We ran r2SCAN+U on a neutral missing Nb atom (v_Nb) in NbWO5 (niobium tungsten oxide) (C2/c, monoclinic) (Nb-rich regime) (remark: Another defect let the crystal relax to a form that is 6 meV per atom lower, so the crystal is unstable at 0 K) and found that its change in net magnetic moment is 3 μB.
When a neutral missing Ca atom (v_Ca) in CaFe3O13P3 (P21/m, monoclinic) (Ca-rich regime) is calculated with r2SCAN+U, the change in net magnetic moment is -2 μB.